Simulation summary

With DFT (r2SCAN), we obtain for Ca2PN3 (Cmce, No. 64) a magnetic moment per formula unit of 0.00 μB.
Calculations on marcasite sodium superoxide with DFT (PBE) yield a magnetic moment of 1.00 μB/formula unit.
Calculations on LuFe6Ge6 (P6/mmm, No. 191) with DFT (PBE) yield a magnetic moment of 0.00 μB/formula unit.
With DFT (r2SCAN), we obtain for KBaGdMo3O12 (C2, No. 5) (remark: the magnetic order is undecided) a magnetic moment of 0.00 μB/formula unit.
With r2SCAN+rVV10, we obtain for SmCr4Al8 (I4/mmm, No. 139) (remark: 4f moments left out) a net magnetic moment of 0.00 μB/formula unit.
With DFT (r2SCAN), we obtain for CaSnGeO5 (C2/c, No. 15) a net magnetic moment of 0.00 μB per formula unit.
Calculations on Y15MoPt16P16 (Fmm2, No. 42) with DFT (r2SCAN) yield a total magnetic moment of 0.00 μB/formula unit.
Calculations on Ga3Te2S (C2/m) with optB86b-vdW yield a total magnetic moment per formula unit of 0.00 μB.
With DFT (PBE), we obtain for LiIr (Pm-3m, No. 221) a net magnetic moment of 0.00 μB/formula unit.
With DFT (r2SCAN), we obtain for CaFeO4 (I41/a) a total magnetic moment of 0.00 μB per formula unit.
Calculations on Ba4Os6O18Cl (I23, No. 197) with DFT (r2SCAN) yield a magnetic moment of 0.00 μB per formula unit.
Calculations on MgNi3H6 (R3, No. 146) with DFT (r2SCAN) yield a total spin moment of 0.00 μB per formula unit.
With DFT (r2SCAN), we obtain for Pa2ZrN3 (P-3m1, No. 164) a magnetic moment of 0.00 μB per formula unit.
Calculations on RuCoPtPd (Pmmm) with r2SCAN-L (remark: another spin order may be lower) yield a net moment per formula unit of 3.76 μB.
With DFT (r2SCAN), we obtain for Sc4ZrAl2 (R-3m, No. 166) a net magnetic moment of 0.00 μB per formula unit.
With DFT (r2SCAN), we obtain for Sc2Mn3Fe (P6_3/mmc, No. 194) a magnetic moment per formula unit of 3.92 μB.
With hybrid DFT (HSE06), we obtain for Co2Ag2CuRh (C2/m, No. 12) (remark: another spin order may be lower) a total spin moment of 5.00 μB/formula unit.
With DFT (r2SCAN), we obtain for SmNi2P2 (I4/mmm, No. 139) (remark: 4f moments left out) a total magnetic moment of 0.00 μB per formula unit.
Calculations on Sr2CdUS5 (Cmc2_1, No. 36) with r2SCAN+rVV10 yield a magnetic moment of 2.00 μB/formula unit.
With PBE+U, we obtain for Gd4Pt15Pd (P4/mmm, No. 123) (remark: another spin order may be lower) a net magnetic moment of 28.12 μB per formula unit.
With DFT-LDA, we obtain for Y3SiN2 (P6_3/mmc, No. 194) a total magnetization per formula unit of 0.00 Bohr magnetons.
Calculations on InAlSn (P3, No. 143) with DFT (r2SCAN) yield a total magnetic moment per formula unit of 0.00 μB.
Calculations on Pt3Sb2Se2 (C2/m) with DFT (r2SCAN) yield a total magnetic moment per formula unit of 0.00 μB.
With DFT (r2SCAN), we obtain for BaAlH3 (Cmcm, No. 63) a magnetic moment of 0.00 μB per formula unit.
With hybrid DFT (HSE06), we obtain for scheelite-type yttrium arsenate (I4_1/a, No. 88) a magnetic moment of 0.00 μB per formula unit.
Calculations on Gd2SeTe (R-3m, No. 166) with DFT (r2SCAN) yield a total spin moment of 0.00 μB/formula unit.
Calculations on Li5TaO5 (C2/m, No. 12) with r2SCAN+rVV10 yield a net moment of 0.00 μB/formula unit.
With DFT (r2SCAN), we obtain for NbCoAl (Pnma, No. 62) a net moment per formula unit of 0.00 μB.
Calculations on MgZrNi2Sb2 (P-4m2) with DFT (PBE) yield a total magnetic moment of 0.00 μB per formula unit.
Calculations on Ca2LuRuO6 (P4/mmm) with vdW-DF2 (remark: another spin order may be lower) yield a total magnetic moment of 2.51 μB/formula unit.
With optB86b-vdW, we obtain for BiCH3Cl2 (Cm, No. 8) a magnetic moment of 0.00 μB per formula unit.
Calculations on Ti3Rh5 (Pbam, No. 55) with DFT (r2SCAN) yield a total magnetization per formula unit of 0.00 Bohr magnetons.